Simulation summary

compound	symmetry	theory	result
Rb2PdI2Cl2	Pmm2	r2SCAN+rVV10	mean Bader effective charge Q_B of Rb 0.85 e; mean Bader effective charge Q_B of Pd 0.37 e; mean Bader effective charge Q_B of I -0.38 e; mean Bader effective charge Q_B of Cl -0.65 e
B2Ru5TiW2	P4/mbm	r2SCAN	mean Bader effective charge Q_B of Ti 1.43 e; mean Bader effective charge Q_B of W 0.90 e; mean Bader effective charge Q_B of Ru -0.58 e; mean Bader effective charge Q_B of B -0.16 e
LaNiZn11	C2/m	r2SCAN	mean Bader effective charge Q_B of La 1.37 e; mean Bader effective charge Q_B of Ni -0.43 e; mean Bader effective charge Q_B of Zn -0.09 e
MgTa2Rh3Sb3	Cc	r2SCAN	mean Bader effective charge Q_B of Mg 1.63 e; mean Bader effective charge Q_B of Ta 1.44 e; mean Bader effective charge Q_B of Rh -1.31 e; mean Bader effective charge Q_B of Sb -0.20 e
LuCoC2	Amm2	r2SCAN	mean Bader effective charge Q_B of Lu 1.85 e; mean Bader effective charge Q_B of Co 0.12 e; mean Bader effective charge Q_B of C -0.99 e
GeK2Te4Zn	I-42m	r2SCAN+rVV10	mean Bader effective charge Q_B of K 0.79 e; mean Bader effective charge Q_B of Zn 0.60 e; mean Bader effective charge Q_B of Ge 0.47 e; mean Bader effective charge Q_B of Te -0.66 e
In3Sr2Zn	Pmm2	r2SCAN	mean Bader effective charge Q_B of Sr 1.35 e; mean Bader effective charge Q_B of Zn -0.50 e; mean Bader effective charge Q_B of In -0.74 e
Fe9ScV2	R-3m	r2SCAN	mean Bader effective charge Q_B of Sc 1.60 e; mean Bader effective charge Q_B of V 0.88 e; mean Bader effective charge Q_B of Fe -0.37 e
In6Zr5	Immm	r2SCAN	mean Bader effective charge Q_B of Zr 0.89 e; mean Bader effective charge Q_B of In -0.74 e
BrI6Nb3Te	P3m1	r2SCAN+rVV10	mean Bader effective charge Q_B of Nb 1.26 e; mean Bader effective charge Q_B of Te -0.50 e; mean Bader effective charge Q_B of I -0.44 e; mean Bader effective charge Q_B of Br -0.63 e
AlGa3Ni6	P2_1/m	r2SCAN	mean Bader effective charge Q_B of Ni -0.49 e; mean Bader effective charge Q_B of Ga 0.33 e; mean Bader effective charge Q_B of Al 1.93 e
AgPtAuO4	Imma	r2SCAN	mean Bader effective charge Q_B of Ag 0.74 e; mean Bader effective charge Q_B of Pt 1.64 e; mean Bader effective charge Q_B of Au 1.12 e; mean Bader effective charge Q_B of O -0.87 e
Y2Ga2Ge	C2/m	r2SCAN	mean Bader effective charge Q_B of Y 1.57 e; mean Bader effective charge Q_B of Ga -0.94 e; mean Bader effective charge Q_B of Ge -1.27 e
Sr3ScP3	Pnma	r2SCAN+rVV10	mean Bader effective charge Q_B of Sr 1.42 e; mean Bader effective charge Q_B of Sc 1.63 e; mean Bader effective charge Q_B of P -1.97 e
CoMnTe2	P-4m2	r2SCAN+rVV10	mean Bader effective charge Q_B of Co 0.28 e; mean Bader effective charge Q_B of Mn 0.81 e; mean Bader effective charge Q_B of Te -0.54 e
Ta5Nb4Fe	P4/mmm	r2SCAN	mean Bader effective charge Q_B of Ta 0.07 e; mean Bader effective charge Q_B of Nb 0.10 e; mean Bader effective charge Q_B of Fe -0.74 e
KZrF5·H2O	P2_1/c	r2SCAN	mean Bader effective charge Q_B of K 0.91 e; mean Bader effective charge Q_B of Zr 2.87 e; mean Bader effective charge Q_B of O -1.26 e; mean Bader effective charge Q_B of H 0.65 e; mean Bader effective charge Q_B of F -0.77 e
AlFe2InRh4	P4/mmm	r2SCAN	mean Bader effective charge Q_B of Fe 0.71 e; mean Bader effective charge Q_B of Rh -1.00 e; mean Bader effective charge Q_B of In 0.61 e; mean Bader effective charge Q_B of Al 1.99 e
Cu5Zn	Cmmm	r2SCAN	mean Bader effective charge Q_B of Cu -0.05 e; mean Bader effective charge Q_B of Zn 0.24 e
GeKNdS4	P2_1	r2SCAN+rVV10	mean Bader effective charge Q_B of K 0.85 e; mean Bader effective charge Q_B of Nd 1.99 e; mean Bader effective charge Q_B of Ge 1.40 e; mean Bader effective charge Q_B of S -1.06 e
ErPt2Si	Pnma	r2SCAN	mean Bader effective charge Q_B of Er 1.75 e; mean Bader effective charge Q_B of Pt -1.23 e; mean Bader effective charge Q_B of Si 0.70 e
Ca3CeNp2N6	C2/m	r2SCAN	mean Bader effective charge Q_B of Ca 1.46 e; mean Bader effective charge Q_B of Ce 1.95 e; mean Bader effective charge Q_B of Np 2.08 e; mean Bader effective charge Q_B of N -1.75 e
Ag7Al2Ga2	Imm2	r2SCAN	mean Bader effective charge Q_B of Ag -0.34 e; mean Bader effective charge Q_B of Ga 0.17 e; mean Bader effective charge Q_B of Al 1.01 e
MgIn2Sn6	C2/m	r2SCAN	mean Bader effective charge Q_B of Mg 1.53 e; mean Bader effective charge Q_B of In 0.24 e; mean Bader effective charge Q_B of Sn -0.34 e